DFT results

orthorhombic YTiO3 | r2SCAN+U | volume of the conventional unit cell: 232.4 Å³ | number of formula units Z: 4 | volume per atom: 11.62 Å³
Ta2Si3As [Pmma] | r2SCAN meta-GGA | unit cell volume: 206.9 Å³ | number of formula units Z: 2
face-centered cubic lithium | r2SCAN meta-GGA | cell volume: 83.83 Å³ | number of atoms in the cell: 4
Co4Pd [Immm] | DFT (PBEsol) | conventional cell volume: 113.4 Å³ | number of atoms in the cell: 10
RhCuAl6 [P-6m2] | DFT (PBEsol) | unit-cell volume: 121.6 Å³ | number of formula units Z: 1
sodium iodide (NaI) [I4_1/amd] | PBE+D3(BJ) | unit-cell volume: 279.1 Å³ | number of formula units Z: 4 | volume per atom: 34.89 Å³
Ca6RhPt [P-31c] | r2SCAN meta-GGA | unit cell volume (Z = 2): 541.9 Å³ | volume per atom: 33.87 Å³
CaWSe2O2 [I41] | r2SCAN meta-GGA | unit cell volume (Z = 4): 482.0 Å³
TiNbGe2As2 [P4mm] | HSEsol | unit cell volume: 96.84 Å³ | number of atoms in the cell: 6
fluorite-type nickel disilicide | DFT (PBE) | conventional cell volume (Z = 4): 161.3 Å³ | volume per atom: 13.44 Å³
Th7Ni3 [P63mc] | r2SCAN meta-GGA | cell volume (20 atoms): 518.0 Å³ | volume per atom: 25.90 Å³
LiTlPaTe3 [P21/m] | r2SCAN+rVV10 | unit cell volume (12 atoms): 405.5 Å³
sodium bismuthide (Na3Bi) [Fm-3m] | PW91 | unit cell volume: 457.5 Å³ | number of formula units Z: 4
K2RbBiI6 [Fm-3m] | DFT (PBEsol) | volume of the conventional unit cell (Z = 4): 2099 Å³ | volume per atom: 52.48 Å³
MgTi2Co2 [P4/mbm] | DFT (PBE) | unit cell volume: 145.3 Å³ | number of formula units Z: 2
Zr6RuSb2 [P-62m] | r2SCAN meta-GGA | volume of the conventional unit cell (Z = 1): 195.9 Å³ | volume per atom: 21.77 Å³
MnP-type RhSb | r2SCAN meta-GGA | volume of the unit cell: 149.0 Å³ | number of atoms in the cell: 8 | volume per atom: 18.63 Å³
Nowotny chimney-ladder Mn15Si26 | PBE+D3 | unit cell volume (164 atoms): 1897 Å³ | volume per atom: 11.57 Å³
InAlS2 [Pnma] | r2SCAN+rVV10 | unit cell volume: 379.5 Å³ | number of formula units Z: 4
TiPt2Ga [P6_3/mmc] | DFT (PBEsol) | conventional cell volume: 126.2 Å³ | number of formula units Z: 2
BSi2Bi [I-42d] | DFT (PBEsol) | unit cell volume (Z = 4): 306.4 Å³ | volume per atom: 19.15 Å³
HgZn2SeS2 [Cmc2_1] | r2SCAN+rVV10 | unit cell volume (24 atoms): 531.6 Å³
Na12Sr2Ca(CN2)9 [P-3m1] | r2SCAN meta-GGA | cell volume: 566.6 Å³ | number of atoms in the cell: 42 | volume per atom: 13.49 Å³
La3ZnAl2 [P-3m1] | r2SCAN meta-GGA | unit cell volume: 329.9 Å³ | number of atoms in the cell: 12
Ir3PdAl4 [P4/mmm] | r2SCAN meta-GGA | volume of the unit cell: 108.9 Å³ | number of atoms in the cell: 8
Y5ScS6 [C2/m] | r2SCAN meta-GGA | unit-cell volume: 493.2 Å³ | number of formula units Z: 2
Ir6InSn2B3 [P-62m] | r2SCAN meta-GGA | cell volume V: 361.2 Å³ | number of atoms in the cell: 24 | volume per atom: 15.05 Å³
In2Al5As5Bi2 [R3m] | PET-MAD-S 1.6 (machine-learned potential) | unit cell volume (hexagonal axes, Z = 3): 1132 Å³ | volume per atom: 26.95 Å³
YLuF6 [P2/m] | DFT (PBEsol) | unit cell volume: 112.7 Å³ | number of formula units Z: 1 | volume per atom: 14.08 Å³
SiSn [Fm-3m] | DFT (PBEsol) | unit-cell volume: 173.7 Å³ | number of formula units Z: 4
dicalcium nitride (Ca2N) [P-3m1] | r2SCAN+rVV10 | unit-cell volume (Z = 1): 71.28 Å³
α-Al4SiC4 | HSE06 hybrid DFT | volume of the conventional unit cell (Z = 2): 200.7 Å³ | volume per atom: 11.15 Å³